crystal  symmetry  functional  extinction coefficient κ of the film at a wavelength of 193 nm  193 nm refractive index (RI) of the film  thickness needed to block 193 nm light to OD 3 [nm]
hafnium tantalum carbide HfTaC₂  Fd-3m  r2SCAN, with independent particles  2.06  2.21  51
magnesium aluminum germanide MgAl₂Ge₂  P-3m1  r2SCAN, with independent particles  2.56  0.61  45